Calculated properties

Crystal & Space group & System & Method & Remark & Result \\
\hline
CaLa3Fe4C4 & I4mm & - & r²SCAN & - & electronic density of states near the Fermi level (within about 0.4 eV) 0.890 states/eV per atom; highest zone-center phonon frequency of the computed cell 583.8 cm⁻¹; ΔH_mix relative to CaFeC (P4/nmm) and LaFeC (P4/nmm) 5.965 meV atom⁻¹ \\
a-Si9N (2.432 g/cm3) & - & - & r2SCAN+rVV10 & a learned potential made the glass & Young modulus 127.300 GPa; mean bond length ⟨d⟩ 2.262 Å; formation energy 0.083 eV/atom; pressure (p) 0.561 GPa \\
Ba2La2ZnW2O12 & R-3 & - & r2SCAN shifted to the HSE06 gap & - & lowest photon energy with direct absorption coefficient α_dir ≥ 1 μm⁻¹ 4.83 eV; theoretical absorption onset relative to the band gap 0.08 eV; lowest photon energy with direct absorption coefficient α_dir ≥ 10 μm⁻¹ 4.90 eV; direct-transition absorption coefficient α(589 nm) 0.00 per μm; ideal solar cell efficiency for a 0.5 μm thick absorber with direct absorption only 0.0 % \\
tetragonal Ta3B2(100) grown on cubic SnTe(100) & - & - & r2SCAN+rVV10 & - & shortest nearest-neighbour distance across the interface 2.38 Å; interface dipole barrier -0.475 eV \\
Li4Pu3SbS8 & R-3m & - & r2SCAN shifted to the HSE06 gap & - & refractive index perpendicular to the c axis at 589 nm 2.89; c-axis refractive index at 589 nm 2.52 \\
NdBi2O4Br & P4/mmm & for T = 600 K & r²SCAN & - & 50% quantile of the κL-weighted phonon frequency distribution for a 100 nm grain size 62 cm⁻¹; 90% quantile of the κL-weighted phonon frequency distribution for a 100 nm grain size 323 cm⁻¹ \\
RaIr2O6 & P-31m & - & r2SCAN shifted to the HSE06 gap & - & theoretical absorption onset relative to the band gap 0.37 eV; lowest photon energy with direct absorption coefficient α_dir ≥ 10 μm⁻¹ 1.87 eV; ideal solar cell efficiency for a 0.5 μm thick absorber with direct absorption only 23.4 % \\
CdTe & P6422 & Te vacancy defect & DD-RSH-CAM & further charges may be stable & E(+2/0) - E_VBM 1.07 eV; E_CBM - E(+2/0) 0.07 eV \\